Simulation summary

At the r2SCAN level, tetragonal FeSn3 [I4_1/acd, #142] shows a volume of 22.8 Å³ per atom.